formula	symmetry	functional	remark	result
MnFeNi	I4mm, tetragonal	rVV10	not the ground state	cell volume (Z = 2) 67.32 Å³
orthorhombic CuSe	-	PET-OMAD-S (machine-learned potential)	-	volume of the unit cell (Z = 12) 455.8 Å³; volume per atom 18.99 Å³
Cd5SnS4Te2	P3m1	HSE	-	cell volume V 359.9 Å³; number of formula units Z 1
rock-salt LiCl	-	RPBE	-	unit cell volume (Z = 4) 145.4 Å³
Cd₄SSe₂Te	Pm, monoclinic	SCAN	-	conventional cell volume 233.3 Å³; number of atoms in the cell 8
Ni₃InGe₂	P6/mmm, hexagonal	r²SCAN	-	volume of the unit cell (6 atoms) 88.26 Å³
BaMoSe3	Pm-3m	r2SCAN-L	-	unit cell volume (Z = 1) 128.8 Å³
TiRu₅	Cmmm, orthorhombic	GGA-PBEsol	-	volume of the conventional unit cell 165.1 Å³; number of atoms in the cell 12
CdPbS₂	P4̄m2, tetragonal	LDA	-	unit cell volume (Z = 1) 113.9 Å³
KPbScCl₆	P3̄1c, trigonal	r2SCAN+rVV10	-	volume of the unit cell 540.5 Å³; number of formula units Z 2
CuPt-ordered Ga₂SbAs	-	r2SCAN+rVV10	-	conventional cell volume (hexagonal axes) 305.6 Å³; number of formula units Z 3
In2GaVO6	R3	r2SCAN+U	-	cell volume (hexagonal axes) 334.8 Å³; number of formula units Z 3
Ca₃Y₂ScSe₆	C2/m, monoclinic	r²SCAN	-	volume of the unit cell (24 atoms) 579.6 Å³; volume per atom 24.15 Å³
BaSr5O6	C2/m	MACE-MPA-0 (machine-learned potential)	-	conventional cell volume 438.1 Å³; number of formula units Z 2
WPt₃	I4/mmm, tetragonal	r²SCAN	-	cell volume 121.5 Å³; number of atoms in the cell 8
KRuF₂Cl₂	P4/mmm, tetragonal	GGA-PBEsol	-	volume of the unit cell (Z = 1) 122.6 Å³